First-principles data

Compound; Space group; Method; Sr RMS displacement per axis at 298 K [Å]; V RMS displacement per axis at 298 K [Å]; N RMS displacement per axis at 298 K [Å]
Sr3VN3; Cmcm; r2SCAN; 0.091; 0.072; 0.097